Simulation summary

Li2AlB2 [P-6m2] by GGA-PBE → volume per atom 12.4 Å^3/atom
HfTiGe [R3m] by r2SCAN+D3(BJ) → volume per atom 19.5 Å^3/atom